First-principles data

formula & symmetry & functional & unit-cell volume [Å³] & number of formula units Z \\
\hline
Mn4As3Te & Cmmm & r²SCAN & 311.8 & 2 \\